Computed values

Ga3Al2P4Sb (Imm2); PET-OMat-S (machine-learned potential); frequency of the lowest Γ-point optical mode (negative values denote imaginary frequencies): 55.22 cm-1